Computed values

| Crystal | Symmetry | Functional | Result |
|---|---|---|---|
| Pb₃GeSn₂ | No. 44 | GGA-PBEsol | conventional cell volume (Z = 2) 429.3 Å³ |
| Au₂Cu₃NiIn₂ intermetallic | No. 38 | MACE-MPA-0 (machine-learned potential) | unit cell volume (Z = 2) 254.3 Å³ |
| NiO (nickel oxide) | No. 131 | HSE | cell volume 38.77 Å³; number of formula units Z 2 |
| Sr₂PbTiO₆ (strontium lead titanium oxide) | No. 87 | r2SCANh | volume of the conventional unit cell 262.2 Å³; number of formula units Z 2 |
| AlB2-type LuB₂ | No. 191 | GGA-PBEsol | unit cell volume (Z = 1) 32.58 Å³ |
| BAl₄PSb₄ | No. 160 | GGA-PBEsol | conventional cell volume (hexagonal axes) 754.6 Å³; number of formula units Z 3; volume per atom 25.15 Å³ |
| Ni3AgCu2Sn2 | Pmm2 | GGA-PBE | conventional cell volume (Z = 1) 116.1 Å³ |
| body-centered cubic Au | - | vdW-DF2 | volume of the conventional unit cell (2 atoms) 41.10 Å³; volume per atom 20.55 Å³ |